| Formula | Space group | System | Method | Remark | Core-electron binding energy (CEBE) measured from the Fermi level [eV] |
|---|---|---|---|---|---|
| Sn3Ge | P-4m2 | Ge 3d5/2 core level | HSE06 | The crystal has few states at the Fermi level, so the lifted electron may raise that level in the supercell, and the energy with it. In r2SCAN such crystals' lines lay up to 0.8 eV above those with the electron taken out | 29.04 |